Calculated properties

We ran PBEsol on a neutral vacancy on the Al sublattice (site 2 of 5) in titanium aluminide (No. 156) (40-atom cell, Al-rich) and found that its defect formation energy is 1.12 eV.
When neutral interstitial Ca in CaInVF6 (No. 149) (27-atom cell, from the pure elements) is calculated with MS-PBEl (remark: doubtful: it includes the strain energy of another functional's geometry), the defect formation energy is -3.63 eV.
When a neutral vacancy on the Al sublattice (site 5 of 6) in Al6BP7 (No. 160) (56-atom cell, from the pure elements) is calculated with r2SCAN, the defect formation energy is 5.07 eV.
When a neutral vacancy on the Cr sublattice in BaCr2As2 (No. 139) (Cr-rich) is calculated with r2SCAN, the defect formation energy is 1.23 eV.
When neutral interstitial Ni in Ca2Pd3NiAs4 (No. 115) (30-atom cell, from the pure elements) is calculated with r2SCAN, the defect formation energy is 0.97 eV.
We ran LAK on neutral Rh on the Al site in Sc2Rh5AlB2 (No. 127) (40-atom cell, from the pure elements) (remark: doubtful: it includes the strain energy of another functional's geometry) and found that its defect formation energy is 3.38 eV.
When a neutral vacancy on the P sublattice in CaNi2P2 (No. 139) (P-rich) is calculated with r2SCAN, the defect formation energy is 2.77 eV.
When a neutral vacancy on the Se sublattice in AsSe2 (No. 5) (site 4c at 0.09 0.37 0.57, Se-rich) is calculated with r²SCAN+rVV10, the defect formation energy is 0.79 eV.
We ran MACE-MPA-0 (machine-learned potential) on neutral Mn on the Co site in Mn2CoPtNi2Al2 (No. 115) (32-atom cell, from the pure elements) and found that its defect formation energy is 0.67 eV.
We ran r2SCAN on neutral H at an interstitial site in Ta14WMo (No. 123) (32-atom cell, from the pure elements) and found that its defect formation energy is -0.41 eV.
We ran r²SCAN+rVV10 on a neutral vacancy on the Sr sublattice in Sr3Al2As4 (No. 15) (site 4e at 0 0.1 0.25, Sr-rich) and found that its defect formation energy is 4.53 eV.
We ran optB88-vdW on neutral Zn on the Sb site in Rh4Zn3Sb (No. 139) (32-atom cell, from the pure elements) (remark: doubtful: it includes the strain energy of another functional's geometry) and found that its defect formation energy is -0.32 eV.
We ran SevenNet-l3i5 (machine-learned potential) on a neutral Zn vacancy in ZnCr2Te4 (Fd-3m) (28-atom cell, from the pure elements) and found that its defect formation energy is 0.89 eV.
We ran r²SCAN+SOC on neutral Ti on the W site (next to 2 Ti and 6 W) in Ti3W5 (No. 12) (24-atom cell, Ti-rich) (remark: doubtful: it includes the strain energy of another functional's geometry) and found that its defect formation energy is 0.10 eV.
We ran PBEsol on neutral Au on the Ga site in Mg4Au3Ga (No. 123) (32-atom cell, from the pure elements) (remark: doubtful) and found that its defect formation energy is -1.09 eV.
When neutral interstitial Rb in Rb2Te5 (No. 12) (28-atom cell, Rb-rich) is calculated with HSE06 (remark: doubtful: it includes the strain energy of another functional's geometry), the defect formation energy is 0.12 eV.
We ran HSE06 on a neutral vacancy on the Zn sublattice (site 8 of 8) in Zn8S3Te5 (No. 6) (32-atom cell, from the pure elements) (remark: doubtful: it includes the strain energy of another functional's geometry) and found that its defect formation energy is 2.76 eV.
We ran SevenNet-0 (machine-learned potential) on a neutral vacancy on the Al sublattice (site 2 of 3) in In2Al3P5 (No. 8) (30-atom cell, from the pure elements) and found that its defect formation energy is 3.85 eV.
We ran r2SCAN on a neutral vacancy on the O sublattice in Ba8ZrTi7O24 (No. 107) (site 8d at 0.25 0 0.12, O-rich) and found that its defect formation energy is 5.13 eV.
When a neutral vacancy on the Ir sublattice (site 1 of 2) in Hf2FeIr2CuGa2 (No. 115) (32-atom cell, from the pure elements) is calculated with r²SCAN+rVV10 (remark: doubtful: it includes the strain energy of another functional's geometry), the defect formation energy is 2.27 eV.
We ran PBEsol on neutral Mo on the Ta site in Ti2TaMo2 (No. 166) (35-atom cell, from the pure elements) and found that its defect formation energy is 0.13 eV.
When a neutral lattice vacancy (site 1 of 2) in ruthenium (No. 166) (36-atom cell, from the pure elements) is calculated with HSE06 (remark: doubtful: it includes the strain energy of another functional's geometry), the defect formation energy is 2.77 eV.
We ran r2SCAN on a neutral vacancy on the Fe sublattice in MnFe4B2P (No. 140) (Fe-rich) and found that its defect formation energy is 1.35 eV.
We ran r2SCAN on a neutral vacancy on the In sublattice in In6MoO12 (No. 148) (In-rich) and found that its defect formation energy is 7.36 eV.